Calculated properties

zinc-blende magnesium selenide in F-43m; PBEsol+D3(BJ); unit cell volume (Z = 4): 202.8 Å³
ZnPt3O7 in Pmn21; r2SCAN+U; unit cell volume (Z = 2): 249.5 Å³